VC (#194), starting from the wurtzite structure; PBEsol+DMFT; γ: 4.004 mJ/(mol K²) [experimental value: VC (Fm-3m): Sommerfeld coefficient 3.14 mJ/(mol K²) (nearly stoichiometric, composition closest to 1:1)]
V2Ru3Ir3 (#166), (1+1) SL; PBEsol+DMFT; γ: 17.528 mJ/(mol K²)
Co2ZrSi2 (I4/mmm); PBEsol+DMFT; γ: 7.400 mJ/(mol K²)
Hf2VSe4Te2 (P3m1); PBEsol+DMFT; γ: 44.226 mJ/(mol K²)
Ti2NiAl3 (P63/mmc); PBEsol+DMFT; γ: 23.856 mJ/(mol K²)
Hf4FeGa (#124); PBEsol+DMFT; γ: 12.828 mJ/(mol K²)
Co3Al2 (P4/mmm); PBEsol+DMFT; γ: 37.375 mJ/(mol K²)
LaCoAl4 (Cmcm); PBEsol+DMFT; γ: 6.180 mJ/(mol K²)